First-principles data

| compound | space group | method | result |
|---|---|---|---|
| Sr2Pb3O8 | C2/m, #12 | r2SCAN | unit cell volume (Z = 2) 426.7 Å³ |
| Ta2NbCo9 | R-3m, #166 | PBEsol | unit cell volume (hexagonal axes) 415.6 Å³; number of formula units Z 3 |
| Sn3Ge | P-4m2 | r2SCAN+rVV10 | unit cell volume (4 atoms) 126.4 Å³; volume per atom 31.59 Å³ |
| K2NiF4-type Sr2RuO4 | - | B3LYP | unit cell volume (Z = 2) 197.0 Å³ |
| Ir2CoNiSi4 | Pm, #6 | MACE-MPA-0 (machine-learned potential) | unit cell volume (Z = 1) 106.8 Å³ |
| Al3NP2 | P6_3mc, #186 | PET-MAD-S 1.6 (machine-learned potential) | unit cell volume 202.7 Å³; number of formula units Z 2 |
| GeSn3O8 | P-4m2, #115 | rigid-ion Morse (force field) | unit cell volume 149.9 Å³; number of formula units Z 1 |
| BeCdHgSe3 | P3m1, #156 | PET-OMat-S (machine-learned potential) | unit cell volume (Z = 1) 154.7 Å³ |